Calculated properties

Within r²SCAN with HSE06 band edges, a tungsten self-interstitial (W_i) in La2WO6 [Pmn2_1] is found to have a number of unpaired electrons in the +6 charge state of 0.00, a number of unpaired electrons in the +5 charge state of 1, a number of unpaired electrons in the +4 charge state of 0.00, a number of unpaired electrons in the +3 charge state of 1, a number of unpaired electrons in the +2 charge state of 2 and a number of unpaired electrons in the +1 charge state of 1.
An aluminum monovacancy (V_Al) in Al2Ge2O7 [C2/c] was studied in r²SCAN with HSE06 band edges (remark: further charges may be stable), where its number of unpaired electrons in the +2 charge state equals 1, its number of unpaired electrons in the +1 charge state equals 2, its number of unpaired electrons in the -1 charge state equals 2, its number of unpaired electrons in the -2 charge state equals 1 and its number of unpaired electrons in the -3 charge state equals 0.00.